DFT-HSE06 gives the Mg–F complex (Mg(Si)–F(O)) in α-quartz SiO2 (space group P3_221) a binding energy (positive if they attract) (Fermi level at mid-gap) of 4.15 eV and a binding energy (positive if they attract) (Fermi level at the conduction band's bottom) of -1.06 eV. PBE0 predicts that S on O's site next to interstitial H in β-Ga2O3 (space group C2/m) has a binding energy (positive if they attract) (S_O(+2) + H_i(+1) → S_O–H_i(+3)) of -0.52 eV and a binding energy (positive if they attract) (S_O(0) + H_i(+1) → S_O–H_i(+1)) of 0.01 eV. DFT-HSE06 gives the N–Mg complex (N(O)–Mg(Al)) in corundum (Al2O3) (remark: Mg_Al–N_O(-2) is lower with its parts further apart) a binding energy (positive if they attract) (Fermi level at mid-gap) of -1.01 eV and a binding energy (positive if they attract) (Fermi level at the conduction band's bottom) of -1.01 eV. DFT-HSE06 predicts that Ba on Hf's site next to F on O's site in monoclinic HfO2 (space group P21/c) (remark: the host may rearrange around Ba_Hf–F_O(+1); the host may rearrange around Ba_Hf(0)) has a binding energy (positive if they attract) (Ba_Hf(0) + F_O(+1) → Ba_Hf–F_O(+1)) of 0.64 eV. DFT-HSE06 predicts that the N–Ga complex (N(O)–Ga(Sn)) in alpha-SnO has a binding energy (positive if they attract) (Fermi level at the valence band's top) of 0.49 eV, a binding energy (positive if they attract) (Fermi level at mid-gap) of 0.27 eV, a binding energy (positive if they attract) (Fermi level at the conduction band's bottom) of -0.30 eV and a binding energy (positive if they attract) (between neutral defects) of 0.65 eV. PBE0 predicts that Y on Ca's site next to interstitial H in CaF2 (space group Fm-3m) (remark: the host may rearrange around Y_Ca–H_i(-1)) has a binding energy (positive if they attract) (Y_Ca(0) + H_i(-1) → Y_Ca–H_i(-1)) of 0.62 eV. DFT-HSE06 gives the Sn–Bi complex (Sn(Si)–Bi(Si)) in c-Si a binding energy (positive if they attract) (Fermi level at the valence band's top) of 0.00 eV, a binding energy (positive if they attract) (Fermi level at mid-gap) of 0.00 eV, a binding energy (positive if they attract) (Fermi level at the conduction band's bottom) of -0.04 eV and a binding energy (positive if they attract) (between neutral defects) of -0.04 eV. DFT-HSE06 predicts that the vacancy–Al complex (V(Sc)–Al(Sc)) in C-type Sc2O3 (remark: the host may rearrange around Al_Sc–v_Sc(+1); the host may rearrange around v_Sc(+1)) has a binding energy (positive if they attract) (Al_Sc(0) + v_Sc(+1) → Al_Sc–v_Sc(+1)) of 0.57 eV. PBE0 gives the H–Ge complex (H(i)–Ge(Al)) in wurtzite AlN (space group P6_3mc) a binding energy (positive if they attract) (Ge_Al(+1) + H_i(+1) → Ge_Al–H_i(+2)) of -0.51 eV, a binding energy (positive if they attract) (Ge_Al(+1) + H_i(-1) → Ge_Al–H_i(0)) of 0.56 eV and a binding energy (positive if they attract) (Ge_Al(-1) + H_i(-1) → Ge_Al–H_i(-2)) of -0.11 eV. DFT-HSE06 gives the H–Te complex (H(i)–Te(P)) in zinc blende GaP (space group F-43m) (remark: Te_P–H_i(+2) is lower with its parts further apart) a binding energy (positive if they attract) (Te_P(+1) + H_i(+1) → Te_P–H_i(+2)) of -0.47 eV. DFT-HSE06 gives the F–Ga complex (F(i)–Ga(Ge)) in α-Ge a binding energy (positive if they attract) (Fermi level at the valence band's top) of 0.71 eV, a binding energy (positive if they attract) (Fermi level at mid-gap) of 0.20 eV, a binding energy (positive if they attract) (Fermi level at the conduction band's bottom) of -0.28 eV and a binding energy (positive if they attract) (between neutral defects) of 0.95 eV. DFT-r2SCAN predicts that the As–As complex (As(Ge)–As(Ge)) in rutile GeO2 (space group P4_2/mnm) has a binding energy (positive if they attract) (As_Ge(+1) + As_Ge(+1) → As_Ge–As_Ge(+2)) of -0.33 eV and a binding energy (positive if they attract) (As_Ge(-1) + As_Ge(+1) → As_Ge–As_Ge(0)) of 0.65 eV. DFT-r2SCAN gives Ta on Hf's site next to a vacancy of O in HfZrO4 (space group Pc) (an ordered alloy) a binding energy (positive if they attract) (Ta_Hf(+1) + v_O(+2) → Ta_Hf–v_O(+3)) of -0.05 eV, a binding energy (positive if they attract) (Ta_Hf(+1) + v_O(0) → Ta_Hf–v_O(+1)) of 0.46 eV, a binding energy (positive if they attract) (Ta_Hf(0) + v_O(0) → Ta_Hf–v_O(0)) of 0.66 eV, a binding energy (positive if they attract) (Ta_Hf(-1) + v_O(0) → Ta_Hf–v_O(-1)) of 0.82 eV and a binding energy (positive if they attract) (Ta_Hf(-1) + v_O(-1) → Ta_Hf–v_O(-2)) of 1.03 eV. DFT-HSE06 predicts that the Ge–F complex (Ge(Ga)–F(N)) in wurtzite GaN (space group P6_3mc) has a binding energy (positive if they attract) (F_N(+2) + Ge_Ga(+1) → F_N–Ge_Ga(+3)) of -1.49 eV and a binding energy (positive if they attract) (F_N(0) + Ge_Ga(+1) → F_N–Ge_Ga(+1)) of 0.96 eV. PBE0 gives the P–Hf complex (P(Si)–Hf(Si)) in beta-Si3N4 a binding energy (positive if they attract) (Hf_Si(0) + P_Si(+1) → Hf_Si–P_Si(+1)) of 0.26 eV and a binding energy (positive if they attract) (Hf_Si(0) + P_Si(-1) → Hf_Si–P_Si(-1)) of 0.91 eV. DFT-r2SCAN gives the Ti–C complex (Ti(In)–C(O)) in bixbyite In2O3 (space group Ia-3) (remark: the host may rearrange around C_O–Ti_In(+5); C_O–Ti_In(+5) may not be converged; the host may rearrange around C_O(+4)) a binding energy (positive if they attract) (C_O(+4) + Ti_In(+1) → C_O–Ti_In(+5)) of -0.79 eV. DFT-HSE06 gives the vacancy–vacancy complex (V(S)–V(Mo)) in molybdenite (MoS2) (space group P6_3/mmc) (remark: a lower state of v_Mo–v_S(-1) may be missing) a binding energy (positive if they attract) (v_Mo(-1) + v_S(0) → v_Mo–v_S(-1)) of 2.24 eV. DFT-HSE06 gives the O–N complex (O(i)–N(i)) in 4H-SiC (remark: N_i–O_i can rearrange into a lower defect; the host may rearrange around N_i–O_i(+1); N_i can rearrange into a lower defect) a binding energy (positive if they attract) (Fermi level at mid-gap) of 1.54 eV. DFT-r2SCAN gives the P–P complex (P(Si)–P(Si)) in sinoite (Si2N2O) a binding energy (positive if they attract) (P_Si(+1) + P_Si(+1) → P_Si–P_Si(+2)) of -0.85 eV, a binding energy (positive if they attract) (P_Si(-1) + P_Si(+1) → P_Si–P_Si(0)) of 1.87 eV and a binding energy (positive if they attract) (P_Si(-1) + P_Si(-1) → P_Si–P_Si(-2)) of 0.27 eV. DFT-HSE06 gives the Ga–Ga complex (Ga(Sn)–Ga(Sn)) in rutile SnO2 (space group P4_2/mnm) a binding energy (positive if they attract) (Fermi level at mid-gap) of -0.36 eV, a binding energy (positive if they attract) (Fermi level at the conduction band's bottom) of -0.38 eV and a binding energy (positive if they attract) (between neutral defects) of 0.34 eV. PBE0 gives the N–N complex (N(O)–N(O)) in hafnon (HfSiO4) (remark: the host may rearrange around N_O–N_O(+3)) a binding energy (positive if they attract) (N_O(+1) + N_O(+2) → N_O–N_O(+3)) of 3.67 eV. DFT-HSE06 gives the vacancy–Be complex (V(As)–Be(Al)) in cubic AlAs a binding energy (positive if they attract) (Fermi level at the valence band's top) of 1.56 eV, a binding energy (positive if they attract) (Fermi level at mid-gap) of 0.90 eV and a binding energy (positive if they attract) (between neutral defects) of 2.27 eV.